PBE predicts that Hf2TaWN2 (space group P4mm) has a unit cell volume (Z = 1) of 87.28 Å³.
PBEsol gives ZrNiAl5 (space group P4/mmm, #123) a unit cell volume of 111.8 Å³ and a number of formula units Z of 1.
r²SCAN predicts that LiAlGe (space group F-43m) has a unit cell volume of 212.6 Å³ and a number of formula units Z of 4.
r²SCAN predicts that TlCl (space group P63/mmc) has a unit cell volume of 131.7 Å³ and a number of formula units Z of 2.
r²SCAN predicts that Ba2SrRuO6 (space group Fm-3m) has a unit cell volume (40 atoms) of 626.6 Å³ and a volume per atom of 15.66 Å³.
r²SCAN predicts that Ti4IrAu (space group P4/mmm) has a unit cell volume (6 atoms) of 96.96 Å³.
r²SCAN gives La3NiGa3Ge2 (space group P-62m, #189) a unit cell volume of 199.8 Å³ and a number of formula units Z of 1.
r2SCAN+rVV10 predicts that NiAlGe (space group F-43m, #216) has a unit cell volume of 173.5 Å³ and a number of formula units Z of 4.